Ba5(BO3)3Cl [No. 20] / DFT (r2SCAN) / G-modulus: 23.7 GPa / modulus of elasticity: 63.7 GPa / Poisson's ratio ν: 0.34 / mass density: 4.82 g/cm^3 / bulk modulus: 67.0 GPa / universal anisotropy index A^U: 0.29
Ir2CuAl4(0001) [No. 166], 13.3 Å thick layer / hybrid DFT (HSE06) (remark: doubtful: the k-mesh, or the interpolation on it, may be too coarse) / DOS near EF (about ±0.2 eV): 0.176 states/eV per atom
In2AlSbSe6 [C2/c] / r2SCAN+rVV10 / average Bader volume of In: 20.5 Å³ / average Bader volume of Al: 6.8 Å³ / average Bader volume of Sb: 25.3 Å³ / average Bader volume of Se: 37.3 Å³
Pd6AuIn5 [No. 71] / DFT (r2SCAN) / PDOS(EF) of palladium 4d orbitals per eV per atom of Pd: 0.23 / PDOS(EF) of gold 5d orbitals per eV per atom of Au: 0.092 / PDOS(EF) of indium 5s orbitals per eV per atom of In: 0.080 / PDOS(EF) of indium 5p orbitals per eV per atom of In: 0.34
dimolybdenum carbide [No. 162], T = 300 K / DFT (r2SCAN) (remark: metallic, and in good metals electrons carry most of the heat; the lattice part leaves out scattering by electrons, so may be too high) / electronic thermal conductivity from the Wiedemann–Franz law at room temperature: 15 W/(m·K) / phonon thermal conductivity: 17 W/(m·K) / phonon thermal conductivity of the isotopically pure crystal: 24 W/(m·K) / phonon thermal conductivity for a grain size of 100 nm: 9.9 W/(m·K) / phonon thermal diffusivity: 6.4 mm²/s / CV/V: 2.63 MJ/(m³ K) / heat-capacity-weighted anharmonic phonon linewidth as a percentage of frequency: 0.19; vs experimental value: Mo2C (phase not stated): thermal conductivity = 31.8 W/(m K) (298 K)
Ca5Cu2Sn [No. 140] / DFT (r2SCAN) / Fermi-level DOS including spin-orbit effects: 0.41 per eV per atom
Cs3PdO2 [No. 58] / r2SCAN+rVV10 / net spin moment: 0.00 μB/atom
ZrMnAs [P-62m] / DFT (r2SCAN) / occupation n_4p per As atom: 3.8 / occupied As 4p band center relative to the Fermi level: -4.67 eV
La2MgZn16 [R3m] / DFT (r2SCAN) / density of states at the Fermi level: 0.22 per eV per atom
simple cubic Bi [Pm-3m] / r2SCAN+rVV10 / PDOS(EF) of bismuth 6s orbitals per eV per atom of Bi: 0.043 / PDOS(EF) of bismuth 6p orbitals per eV per atom of Bi: 0.47
Ba4AgInI2 [P2/m] / r2SCAN+rVV10 / total spin magnetization with SOC: 0.77 μB per formula unit
NaMnAs [P4/nmm], at 600 K / DFT (r2SCAN) / median MFP of heat-carrying phonons: 9.6 nm / median vg of heat-carrying phonons: 2.3 km s⁻¹ / thermal-conductivity-weighted median phonon lifetime: 3.9 ps